DFT results

## NiCoFe2B4 in Pm, Amm2-type ordering
PBEsol+DMFT results
Sommerfeld coefficient: 43.368 mJ/(mol K²)

## NbB in Pnma
PBEsol results
wavenumber of the lowest-lying optical phonon at the Brillouin zone centre (negative if imaginary): 210.0 1/cm
mean linear expansion coefficient α at room temperature: 4.766 ppm/K
mean Gruneisen parameter ⟨γ⟩ (300 K): 1.472
isobaric heat capacity at room temperature: 36.84 J/(mol K)
S(298.15 K): 30.98 J/(mol K)
lab value: NbB (Cmcm): standard entropy = 8.91 cal/(mol K) (298 K); NbB (δ, CrB type, Cmcm): linear thermal expansion coefficient = 12.9 10⁻⁶/K

## Pd3Sn with Fe on 5 of 15 Pd sites and Ga on 2 of 5 Sn sites
r2SCAN results
remark: it fails the test of stability
relative volume of formation: -9.02 %
enthalpy of formation from the elements: -0.331 eV/atom
E(compound) − E(competing phases): 0.12 eV/atom

## FeHf4 in I4/m, P = 6 GPa
PBEsol+DMFT results
Sommerfeld coefficient: 17.930 mJ/(mol K²)

## ZrAuBa2S5 in Cmc2_1
r²SCAN+rVV10 results
energy above hull (E_hull): 86 meV atom⁻¹
cohesive energy: 4.99 eV per atom
Fermi-level density of states: 0.16 per eV per atom
γ_band: 3.33 mJ/(mol K²)
calculated density: 5.33 g/cm³
energy of formation including the spin-orbit interaction: -1.698 eV per atom

## Ni3Zn3Ga in R-3m
PBEsol+DMFT results
Sommerfeld coefficient: 6.167 mJ/(mol K²)

## IrAsTe in P2_13
r2SCAN results
vibrational contribution to the entropy at 50 K: 6.3 J/(mol K)
vibrational contribution to the entropy at 100 K: 27.6 J/(mol K)
vibrational contribution to the entropy at 200 K: 66.3 J/(mol K)
vibrational contribution to the entropy at 298 K: 93.6 J/(mol K)
vibrational contribution to the entropy at 600 K: 144.0 J/(mol K)
vibrational contribution to the entropy at 1000 K: 181.8 J/(mol K)

## Ni5CuZn2 in Pbam
r2SCAN results
energy above hull (E_hull): 32 meV atom⁻¹
cohesive energy: 3.86 eV per atom
Fermi-level density of states: 0.70 per eV per atom
γ_band: 13.28 mJ/(mol K²)
calculated density: 9.09 g/cm³